First-principles data

Compound, Space group, Method, Electron mobility in the photodiode [cm²/Vs], Photodiode hole mobility μh [cm²/Vs]
Bi4MgO9, P2/c, AMSET (on r2SCAN's bands), 16.2, 3.7
Sr2HfO4, #138, AMSET (on r2SCAN's bands), 41.1, 2.1